With PBEsol+DMFT, we obtain for trigonal VRu2TiN4 in P3m1 a largest lasting magnetic moment of any d shell in the paramagnetic regime of 0.231 Bohr magnetons, a largest unscreened (instantaneous) d-shell local moment of 1.665 Bohr magnetons and a quasi-particle mass in units of the bare band mass of 1.234.

With r2SCAN, we obtain for monoclinic Sc6GaS5 in C2/m a modulus of rigidity of 63.4 GPa, a Young's modulus of 156 GPa, a Poisson's ratio of 0.23, a ρ of 3.78 g cm⁻³, a bulk modulus of elasticity of 95.9 GPa and a universal anisotropic index of 0.55.

Calculations on TiMoNiAl in F-43m with HSE06 yield a calculated Eg of 0.00 eV.

With r2SCAN, we obtain for the (111) facet of PdF2-type MgF2 (3 F termination above Mg4F2) a displacement of surface fluorine atoms away from the middle of the slab of -0.02 Å.

With HSE06, we obtain for the Sb self-interstitial (Sb_{i}) in monoclinic LaSb3Te6 in P21/m a (+/3+) defect level above the top of the valence band of 0.38 eV and a (+/3+) defect level below the bottom of the conduction band of 0.46 eV.

Calculations on orthorhombic TaRhZn2 in Cmm2 with HSE12 yield a cell volume per atom of 15.0 Å3/atom.

With r2SCAN, we obtain for monoclinic Ag2SiSe3 in P21/c a vibrational free energy at 50 K of 27 meV per atom, a vibrational free energy at 100 K of 19 meV per atom, a vibrational free energy at 200 K of -8 meV per atom, a vibrational free energy at 298 K of -46 meV per atom, a vibrational free energy at 600 K of -205 meV per atom and a vibrational free energy at 1000 K of -476 meV per atom.

Calculations on substitutional C on the O site (CO) in rhombohedral BaTiO3 with HSE06 yield a (+/4+) defect level above the top of the valence band of 2.74 eV and a (+/4+) defect level below the bottom of the conduction band of 1.46 eV.

Calculations on K2AlH4F in P4/mmm with r2SCAN yield an average K Bader charge of 0.84 e, an average Al Bader charge of 2.44 e, an average H Bader charge of -0.79 e and an average F Bader charge of -0.96 e.

Calculations on the Si–C complex (SiAl–CO) in alpha-Al2O3 in R-3c with PBE0 (remark: C_O–Si_Al(+5) has rearranged away from the named sites; C_O–Si_Al(+5) may not be converged; the host may rearrange around C_O–Si_Al(+5)) yield a (3+/5+) defect level above the top of the valence band of 1.90 eV.

With r2SCAN, we obtain for TaRhB3 in Cmcm a R(450 nm) of 51 %, a R(550 nm) of 56 %, a R(633 nm) of 54 % and a R(650 nm) of 55 %.

Calculations on orthorhombic CdZnTe2 in Pmm2 (+2% biaxial strain in the (001) plane) with r2SCAN yield a lowest ω_opt(Γ) (< 0 if imaginary) of 29.20 cm-1.

Calculations on rhombohedral InTi4Te8 in R3m with HSE06 yield a calculated Eg of 0.66 eV.

Calculations on trigonal SiGe4C in P3m1 (at 3 GPa) with PBEsol yield a lowest ω_opt(Γ) (< 0 if imaginary) of 58.90 cm-1.

With HSE06, we obtain for TlPbNpBr6 in Cc a calculated minimum direct energy gap of 3.23 eV.

Calculations on orthorhombic Cm2SnS5 in Pbam with r2SCAN shifted to the HSE06 gap yield an a-axis refractive index at 589 nm of 3.44, a refractive index n along [010] at λ = 589 nm of 3.32 and a refractive index nc at 589 nm of 3.23.